Simulation summary

[DFT (PBE)] cubic RbPbBr3: unit cell volume (Z = 1) = 214.2 Å³
[rev-vdW-DF2] Hf2ReS3Se2Te (Cm): unit cell volume = 404.2 Å³, number of formula units Z = 2